Formula  Method  Remark  Result  measured
P63mc ZnS(10-10) [4H polytype] on P-3m1 SnS2(0001)  r2SCAN+rVV10 with HSE06 band edges  -  hole barrier from ZnS into SnS<sub>2</sub> 0.980 eV; electron barrier from SnS<sub>2</sub> into ZnS 2.14 eV  -
hexagonal BN(0001) with a cubic Ge(100) overlayer, lattice match 2  r2SCAN+rVV10 with HSE06 band edges  -  hole barrier from Ge into BN 2.37 eV; electron barrier from BN into Ge -2.47 eV  -
orthorhombic Sr<sub>2</sub>SnS<sub>4</sub>(100) with a cubic BeSe(110) overlayer  r2SCAN+rVV10 with HSE06 band edges  -  hole barrier from BeSe into Sr<sub>2</sub>SnS<sub>4</sub> 0.79 eV; electron barrier from Sr<sub>2</sub>SnS<sub>4</sub> into BeSe 0.54 eV  -
tetragonal InGaSb<sub>2</sub>(001) [zincblende (100)] with a cubic SrSe(100) overlayer  r2SCAN+rVV10 with HSE06 band edges  -  hole barrier from SrSe into InGaSb<sub>2</sub> -2.04 eV; electron barrier from InGaSb<sub>2</sub> into SrSe 0.783 eV  -
tetragonal BaZrN<sub>2</sub>(001) with a rock-salt LiF(100) overlayer  r2SCAN+rVV10 with HSE06 band edges  -  hole barrier from LiF into BaZrN<sub>2</sub> -5.23 eV; electron barrier from BaZrN<sub>2</sub> into LiF 4.64 eV  -
tetragonal CuGaTe<sub>2</sub>(110) with a cubic CdSe(110) overlayer  r2SCAN+rVV10 with dielectric-dependent hybrid r2SCAN band edges  -  hole barrier from CdSe into CuGaTe<sub>2</sub> -1.37 eV  -
tetragonal SnO<sub>2</sub>(101) with a rutile CoF<sub>2</sub>(101) overlayer, lattice match 3  r2SCAN+rVV10 with HSE06 band edges  -  hole barrier from CoF<sub>2</sub> into SnO<sub>2</sub> 0.896 eV; electron barrier from SnO<sub>2</sub> into CoF<sub>2</sub> 3.01 eV  -
cubic Si(110) with a tetragonal InGaP<sub>2</sub>(112) [zincblende (110)] overlayer, lattice match 2  HSE06 hybrid DFT  not checked against measurements  hole barrier from InGaP<sub>2</sub> into Si -0.21 eV; electron barrier from Si into InGaP<sub>2</sub> 0.46 eV  -
zinc-blende BeTe(110) with a tetragonal InGaAs<sub>2</sub>(112) [zincblende (110)] overlayer  r2SCAN+rVV10  not checked against measurements  hole barrier from InGaAs<sub>2</sub> into BeTe 0.27 eV; electron barrier from BeTe into InGaAs<sub>2</sub> -1.53 eV  -
cubic InP(110) with a monoclinic ScNbO<sub>4</sub>(110) overlayer  r2SCAN+rVV10 with HSE06 band edges  -  hole barrier from ScNbO<sub>4</sub> into InP -3.02 eV; electron barrier from InP into ScNbO<sub>4</sub> 0.737 eV  -
orthorhombic AlGaN<sub>2</sub>(010) [wurtzite (10-10)] with a cubic MnS(100) overlayer  r2SCAN+rVV10 with HSE06 band edges  -  hole barrier from MnS into AlGaN<sub>2</sub> 1.53 eV; electron barrier from AlGaN<sub>2</sub> into MnS -0.04 eV  -
orthorhombic ScAlN<sub>2</sub>(010) [wurtzite (10-10)] with a trigonal MgBr<sub>2</sub>(0001) overlayer  r2SCAN+rVV10 with HSE06 band edges  -  hole barrier from MgBr<sub>2</sub> into ScAlN<sub>2</sub> -3.91 eV; electron barrier from ScAlN<sub>2</sub> into MgBr<sub>2</sub> -2.66 eV  -
orthorhombic AlInN<sub>2</sub>(110) [wurtzite (10-10)] with a tetragonal Ba<sub>4</sub>As<sub>2</sub>O(001) overlayer, lattice match 3  r2SCAN+rVV10 with HSE06 band edges  -  hole barrier from Ba<sub>4</sub>As<sub>2</sub>O into AlInN<sub>2</sub> 1.29 eV; electron barrier from AlInN<sub>2</sub> into Ba<sub>4</sub>As<sub>2</sub>O -0.0904 eV  -
tetragonal CdZnTe<sub>2</sub>(100) [zincblende (110)] with an orthorhombic BaZnOS(110) overlayer  r2SCAN+rVV10 with HSE06 band edges  -  hole barrier from BaZnOS into CdZnTe<sub>2</sub> -0.354 eV; electron barrier from CdZnTe<sub>2</sub> into BaZnOS 1.50 eV  -
tetragonal BaTiO<sub>3</sub>(210) with a rhombohedral RbTbSe<sub>2</sub>(10-14) overlayer  r2SCAN+rVV10 with HSE06 band edges  4f levels left out  hole barrier from RbTbSe<sub>2</sub> into BaTiO<sub>3</sub> 2.11 eV; electron barrier from BaTiO<sub>3</sub> into RbTbSe<sub>2</sub> 1.37 eV  -
hexagonal Ba<sub>4</sub>Ta<sub>2</sub>O<sub>9</sub>(0001) with a trigonal MgCl<sub>2</sub>(0001) overlayer  r2SCAN+rVV10 with HSE06 band edges  -  hole barrier from MgCl<sub>2</sub> into Ba<sub>4</sub>Ta<sub>2</sub>O<sub>9</sub> -4.47 eV; electron barrier from Ba<sub>4</sub>Ta<sub>2</sub>O<sub>9</sub> into MgCl<sub>2</sub> -3.07 eV  -
tetragonal CuInS<sub>2</sub>(110) with a tetragonal HgCdTe<sub>2</sub>(100) [zincblende (110)] overlayer  r2SCAN+rVV10 with HSE06 band edges  -  hole barrier from HgCdTe<sub>2</sub> into CuInS<sub>2</sub> 0.18 eV; electron barrier from CuInS<sub>2</sub> into HgCdTe<sub>2</sub> -0.58 eV  -
SiC(111)B (F-43m) with a hexagonal GaN(10-10) overlayer  HSE06 hybrid DFT  this method missed its lab check  hole barrier from GaN into SiC -0.89 eV; electron barrier from SiC into GaN 0.11 eV  the interface of GaN with SiC: valence band offset = 0.48 eV (in size, (0001) face, type II, capacitance-voltage); the interface of SiC with GaN: conduction band offset = 0.62 eV (in size, on 6H-SiC, type-II)
rhombohedral RbPrSe<sub>2</sub>(10-14) with a cubic KCl(110) overlayer  r2SCAN+rVV10 with HSE06 band edges  4f levels left out  hole barrier from KCl into RbPrSe<sub>2</sub> -2.59 eV; electron barrier from RbPrSe<sub>2</sub> into KCl 1.49 eV  -
tetragonal PrOBr(001) with an orthorhombic Sb<sub>2</sub>Se<sub>3</sub>(101) overlayer  r2SCAN+rVV10 with HSE06 band edges  4f levels left out  hole barrier from Sb<sub>2</sub>Se<sub>3</sub> into PrOBr 1.67 eV; electron barrier from PrOBr into Sb<sub>2</sub>Se<sub>3</sub> -2.36 eV  -
cubic Lu<sub>2</sub>O<sub>3</sub>(110) with a cubic BaF<sub>2</sub>(110) overlayer  r2SCAN+rVV10 with HSE06 band edges  -  hole barrier from BaF<sub>2</sub> into Lu<sub>2</sub>O<sub>3</sub> -3.14 eV; electron barrier from Lu<sub>2</sub>O<sub>3</sub> into BaF<sub>2</sub> -0.0165 eV  -
Pnma SrGd2O4(100) on R-3m Al4C3(0001)  r2SCAN+rVV10 with HSE06 band edges  4f levels left out  hole barrier from SrGd<sub>2</sub>O<sub>4</sub> into Al<sub>4</sub>C<sub>3</sub> -1.48 eV; electron barrier from Al<sub>4</sub>C<sub>3</sub> into SrGd<sub>2</sub>O<sub>4</sub> 1.47 eV  -
P-3m1 BaMg2As2(0001) on Pnma Sb2S3(100)  r2SCAN+rVV10 with HSE06 band edges  -  hole barrier from BaMg<sub>2</sub>As<sub>2</sub> into Sb<sub>2</sub>S<sub>3</sub> 0.91 eV; electron barrier from Sb<sub>2</sub>S<sub>3</sub> into BaMg<sub>2</sub>As<sub>2</sub> 0.70 eV  -
cubic Rb<sub>2</sub>S(110) with a half-Heusler ZrCoBi(110) overlayer  r2SCAN+rVV10 with HSE06 band edges  -  hole barrier from ZrCoBi into Rb<sub>2</sub>S 2.23 eV; electron barrier from Rb<sub>2</sub>S into ZrCoBi 0.56 eV  -
trigonal AgScSe<sub>2</sub>(0001) with a cubic AlAs(111)A overlayer  r2SCAN+rVV10 with HSE06 band edges  -  hole barrier from AlAs into AgScSe<sub>2</sub> 0.29 eV; electron barrier from AgScSe<sub>2</sub> into AlAs 0.92 eV  -
tetragonal CdGeAs<sub>2</sub>(110) with a cubic CdS(110) overlayer  r2SCAN+rVV10 with HSE06 band edges  not checked against measurements  hole barrier from CdS into CdGeAs<sub>2</sub> -1.39 eV; electron barrier from CdGeAs<sub>2</sub> into CdS 0.26 eV  -
Pnma Sr2Ge(100) on P63mc AlN(10-10)  r2SCAN+rVV10 with HSE06 band edges  -  hole barrier from Sr<sub>2</sub>Ge into AlN 3.34 eV; electron barrier from AlN into Sr<sub>2</sub>Ge -1.52 eV  -
cubic InP(110) with a cubic ZnGa<sub>2</sub>O<sub>4</sub>(110) overlayer  r2SCAN+rVV10 with HSE06 band edges  -  hole barrier from ZnGa<sub>2</sub>O<sub>4</sub> into InP -2.44 eV; electron barrier from InP into ZnGa<sub>2</sub>O<sub>4</sub> 0.602 eV  -
scheelite-type SrZnF<sub>4</sub>(112) with an orthorhombic Ta<sub>3</sub>I<sub>7</sub>(001) overlayer  r2SCAN+rVV10 with HSE06 band edges  -  hole barrier from Ta<sub>3</sub>I<sub>7</sub> into SrZnF<sub>4</sub> 4.07 eV; electron barrier from SrZnF<sub>4</sub> into Ta<sub>3</sub>I<sub>7</sub> -2.35 eV  -
Pnma SnS(100) on F-43m SiGe(110)  r2SCAN+rVV10 with HSE06 band edges  -  hole barrier from SnS into SiGe -0.49 eV  -
cubic ZnS(100) with a cubic CuBr(100) overlayer, lattice match 2  r2SCAN+rVV10 with dielectric-dependent hybrid r2SCAN band edges  not checked against measurements  hole barrier from CuBr into ZnS 1.26 eV; electron barrier from ZnS into CuBr -0.03 eV  -
cubic ZnS(100) with a cubic GaP(100) overlayer, lattice match 2  HSE06 hybrid DFT  -  hole barrier from GaP into ZnS 0.71 eV  the interface of ZnS with GaP: valence band offset = 0.83 eV (GaP's edge is the higher)